First-principles data

According to vdW-DF3-opt1, Ir<sub>3</sub>Rh<sub>3</sub>TiAl [Fmmm] (remark: doubtful: it includes the strain energy of another functional's geometry) has an excess enthalpy over a mechanical mixture of Pmmm Ir<sub>3</sub>Rh<sub>3</sub>Al<sub>2</sub> and Pmmm Ir<sub>3</sub>Rh<sub>3</sub>Ti<sub>2</sub> of -11.42 meV/atom.